{"compound": "MnFePt2Ni8", "space_group": "C2/m", "method": "rev-vdW-DF2", "remark": "doubtful: it includes the strain energy of another functional's geometry", "mixing energy relative to MnPtNi4 and FePtNi4 in the Cmmm structure [meV atom⁻¹]": -0.644}
{"compound": "Zn2Ge2As3P", "space_group": "C2", "system": "mobile electrons", "method": "HSE06 + SOC", "peak thermoelectric power factor per relaxation time at room temperature [×10¹⁰ W/(m K² s)]": 16, "peak thermoelectric power factor per relaxation time at 600 K [×10¹⁰ W/(m K² s)]": 55, "peak thermoelectric power factor per relaxation time at 900 K [×10¹⁰ W/(m K² s)]": 100}
{"compound": "wurtzite CdSe", "space_group": "P63mc", "system": "Cr on Cd's site, in the growth that favours it most", "method": "r2SCAN+rVV10 with HSE06 band edges", "defect formation energy ΔH_D,q (q = +2, E_F = E_V) [eV]": 0.06, "defect formation energy ΔH_D,q (q = +1, E_F = E_V) [eV]": 0.17, "defect formation energy ΔH_D,q (q = 0, E_F = E_V) [eV]": 0.90, "defect formation energy ΔH_D,q (q = -1, E_F = E_V) [eV]": 2.70}
{"compound": "Sn2IF3", "space_group": "Cmcm", "system": "holes", "method": "r2SCAN + SOC", "Seebeck coefficient at 900 K and a carrier concentration of 1e+18 cm⁻³ [uV/K]": 704, "Seebeck coefficient at 900 K and a carrier concentration of 1e+19 cm⁻³ [uV/K]": 506, "Seebeck coefficient at 900 K and a carrier concentration of 1e+20 cm⁻³ [uV/K]": 318, "Seebeck coefficient at 900 K and a carrier concentration of 1e+21 cm⁻³ [uV/K]": 169}
{"compound": "YRh6Ge4", "space_group": "P-6m2", "method": "SevenNet-0 (machine-learned potential)", "E_form [eV atom⁻¹]": -0.77}
{"compound": "MgNiRh4Al2", "space_group": "P4/mmm", "method": "r²SCAN", "magnetization [T]": 0.25, "spin polarization at E_F [%]": -10}
{"compound": "VRh2Ir", "space_group": "P4/mmm", "method": "GGA-PBEsol", "bulk resistivity at room temperature [μΩ·cm]": 10.4}
{"compound": "BiCm3Sn4O14", "space_group": "R-3m", "method": "HSE06", "calculated minimum direct energy gap [eV]": 4.13, "calculated energy gap including spin-orbit interaction [eV]": 3.38}
{"compound": "V3Ir5", "space_group": "Cmmm", "method": "r²SCAN", "magnetic moment per atom [μB per atom]": 0.00}
{"compound": "Sr6P2ON", "space_group": "C2/m", "method": "r2SCAN+rVV10", "EFG tensor eigenvalue V_zz for N [×10²¹ V/m²]": -0.39, "EFG asymmetry parameter η at the N site": 0.54, "N NQCC (absolute value) [MHz]": 0.191, "highest pure quadrupole resonance frequency of nitrogen [MHz]": 0.169}
{"compound": "Sn11AsS24", "space_group": "R-3", "method": "r2SCAN+rVV10", "atomic volume [Å³ per atom]": 22.9}
{"compound": "SrIrRhO6", "space_group": "P312", "method": "r²SCAN", "lowest ω_opt(Γ) (< 0 if imaginary) [1/cm]": 78.36}